Calculated properties

Compound  Symmetry  Method  Result
Mn5Fe3C4  Amm2  DFT-r2SCAN  unit cell volume (48 atoms) 465.1 Å³
C$_5$NbTa$_2$V$_2$  No. 44  DFT-r2SCAN  unit cell volume (20 atoms) 207.4 Å³
NaO$_4$RbY$_2$  No. 194  DFT-r2SCAN  unit cell volume 247.5 Å³; number of atoms in the cell 16; volume per atom 15.47 Å³
Cl$_6$CsV  No. 216  DFT-HSE06  unit cell volume 1137 Å³; number of atoms in the cell 32